Q: What does r2SCAN+rVV10 give for K2YUSe4 [P2/m, monoclinic]?
A: The absolute value of the spin moment μ_S at the U site (SOC included) is 2.53 μB.

Q: What does r²SCAN give for Li2Ag3NpS6 [C2/m, monoclinic]?
A: The absolute value of the spin moment μ_S at the Np site (SOC included) is 1.78 μB and the absolute value of the spin moment μ_S at the S site (SOC included) is 0.15 μB.